{"formula": "AgZnInSe3", "sg": "P1", "xc": "r2SCAN", "unit cell volume [Å³]": 157.1, "number of formula units Z": 1}
{"formula": "TlPS2Se2", "sg": "P1", "xc": "PET-MAD-S 1.6 (machine-learned potential)", "unit cell volume (Z = 1) [Å³]": 166.0, "volume per atom [Å³]": 27.67}
{"formula": "Y2Al3As2", "sg": "C2/m", "xc": "PBEsol", "volume of the unit cell [Å³]": 276.4, "number of atoms in the cell": 14}
{"formula": "Na3Os5Pb2", "sg": "P-3m1", "xc": "r2SCAN", "unit-cell volume [Å³]": 1770, "number of formula units Z": 8}
{"formula": "SnMoS2Se2", "sg": "R3m", "xc": "rev-vdW-DF2", "conventional cell volume (hexagonal axes) [Å³]": 394.6, "number of formula units Z": 3, "volume per atom [Å³]": 21.92}
{"formula": "Ti4Ag3Au5", "sg": "I4mm", "xc": "PBEsol", "unit cell volume [Å³]": 400.4, "number of formula units Z": 2}
{"formula": "CdZn2O3", "sg": "Imm2", "xc": "PET-MAD-S 1.6 (machine-learned potential)", "unit cell volume (Z = 2) [Å³]": 157.0}
{"formula": "Sc4GeS3", "sg": "I4/mmm", "xc": "r2SCAN", "volume of the unit cell (16 atoms) [Å³]": 296.7, "volume per atom [Å³]": 18.54}
{"formula": "MgLaAgPb2", "sg": "I-4m2", "xc": "HSE06", "volume of the unit cell [Å³]": 272.1, "number of formula units Z": 2}
{"formula": "Cs4Cu2Cd5Se8", "sg": "I222", "xc": "r2SCAN+rVV10", "unit cell volume (Z = 2) [Å³]": 1104}
{"formula": "SnCdZn2O4", "sg": "Pm", "xc": "PBEsol", "cell volume (8 atoms) [Å³]": 110.2}
{"formula": "Ti2VC2Si", "sg": "P63mc", "xc": "PET-MAD-S 1.6 (machine-learned potential)", "cell volume [Å³]": 137.6, "number of formula units Z": 2, "volume per atom [Å³]": 11.47}
{"formula": "Sr3VO5", "sg": "P4212", "xc": "r2SCAN", "cell volume V (Z = 4) [Å³]": 555.5}
{"formula": "K2Li2PtO4", "sg": "C2/m", "xc": "SevenNet-0 (machine-learned potential)", "unit cell volume (Z = 2) [Å³]": 228.5}
{"formula": "KCo2F6", "sg": "Cm", "xc": "r2SCAN+U", "unit cell volume (Z = 4) [Å³]": 551.5, "volume per atom [Å³]": 15.32}
{"formula": "TiW2", "sg": "P63/mmc", "xc": "HSE06", "unit cell volume [Å³]": 204.6, "number of atoms in the cell": 12}
{"formula": "CdGa4Bi4Se", "sg": "R3m", "xc": "PET-OMAD-S (machine-learned potential)", "conventional cell volume (hexagonal axes) [Å³]": 929.4, "number of formula units Z": 3}
{"formula": "Co6MnO8", "sg": "R-3m", "xc": "PBE+U", "unit cell volume (hexagonal axes) [Å³]": 464.4, "number of formula units Z": 3, "volume per atom [Å³]": 10.32}
{"formula": "MgAgO2", "sg": "Cmmm", "xc": "PBEsol", "cell volume V [Å³]": 175.3, "number of atoms in the cell": 16}
{"formula": "rock-salt tin monosulfide", "xc": "vdW-DF2", "unit cell volume [Å³]": 221.6, "number of formula units Z": 4, "volume per atom [Å³]": 27.70}
{"formula": "Rh2InP", "sg": "Pmmn", "xc": "PBEsol", "unit cell volume [Å³]": 128.6, "number of formula units Z": 2}
{"formula": "BeCu2SnSe4", "sg": "C2", "xc": "r2SCAN", "volume of the conventional unit cell [Å³]": 345.1, "number of atoms in the cell": 16}
{"formula": "InAlO3", "sg": "P63/mmc", "xc": "r2SCAN+rVV10", "conventional cell volume (10 atoms) [Å³]": 108.0}
{"formula": "GeBiSbS4", "sg": "I-4m2", "xc": "PBE", "unit cell volume (Z = 2) [Å³]": 339.7}